Simulation summary

r2SCAN with HSE06 band edges gives an O_i center in YAP (YAlO3) (remark: further charges may be stable) a transition level ε(+/0) measured from the VBM of 1.12 eV, a donor ionization energy (+/0) of 6.24 eV, a transition level ε(0/2-) measured from the VBM of 3.88 eV and a transition level ε(0/2-) measured down from the CBM of 3.48 eV.
r²SCAN gives Sc2Pt9Zn (P4/mmm) a main component Vzz of the EFG tensor at Sc of -0.10 ×10²¹ V/m², a ηQ(Sc) of 0.00, an absolute value of eQV_zz/h at the scandium nucleus of 0.537 MHz, a frequency of the uppermost Sc NQR line of 0.115 MHz, a main component Vzz of the EFG tensor at Zn of 0.26 ×10²¹ V/m² and a ηQ(Zn) of 0.00.
HSE gives a Fe_Ga center in InGaN2 (I-42d) a transition level ε(+/0) measured from the VBM of 0.07 eV and a donor ionization energy (+/0) of 1.43 eV.
r²SCAN predicts that LiCuPuS3 (P21/m) has a saturation magnetisation μ_0M_s of 0.41 T and a spin polarization ratio at the Fermi level of 97 %.
r2SCAN+rVV10 predicts that Cs2NbI2Cl4 (I4/mmm) has a conduction-band effective mass of 2.40 m0.
LAK predicts that Li2HgSnS2Te2 (C2) has a calculated min. direct gap of 1.604 eV.
SOGGA predicts that Sc3MoRu4 (P4/mmm) has a density of states within about 0.2 eV of the Fermi energy of 0.516 states/eV per atom.
r2SCAN+rVV10 gives NpSe2I12 (R-3m) a magnetic moment per atom of 0.20 μB per atom.
r2SCAN+rVV10 predicts that cubic SiC2N4(100) deposited on cubic CaO(100) has an ideal work of separation (W_sep) of 1.41 J/m2, a d_min (film–substrate) of 1.66 angstrom and an interfacial dipole shift of 4.06 eV.
r2SCAN+U gives NiCr2TiO6 (R3) a bulk modulus K of 221 GPa.
r²SCAN gives SrMg2PtGa (I4mm) an electron-phonon resistivity at 300 K of 15.2 μΩ·cm.
HSE predicts that Ta6Cr5Mn (001) (Immm) (19.4 Å film) has a density of states within about 0.2 eV of the Fermi energy of 0.766 states/eV per atom.
r²SCAN predicts that La2Bi4O9 (C2) (remark: signs depend on the cell's orientation) has an ionic contribution to the electro-optic coefficient r43 of 6.46 pm/V, an ionic contribution to the electro-optic coefficient r22 of 2.50 pm/V, an ionic contribution to the electro-optic coefficient r63 of -2.28 pm/V, an ionic contribution to the electro-optic coefficient r32 of 1.89 pm/V, an ionic contribution to the electro-optic coefficient r61 of 1.34 pm/V and an ionic contribution to the electro-optic coefficient r12 of 1.09 pm/V.
LDA predicts that TaCuAl6 (P4/mmm) has a density of states within about 0.4 eV of the Fermi energy of 0.502 states/eV per atom.
r2SCAN+rVV10 predicts that Cs2RbAg3Sb2 (R-3m) has a V/N of 35.6 Å³/atom.
GGA-PBEsol predicts that Rh5Co (P4/mmm) has a cell parameter a of 2.659 angstrom, a c of 11.06 angstrom, a density of 12.18 g/cm^3, an average distance from each atom to its closest neighbor of 2.606 angstrom, a smallest first-neighbour distance of cobalt of 2.554 angstrom and a longest center-to-vertex distance in the Co coordination polyhedron of 2.659 angstrom.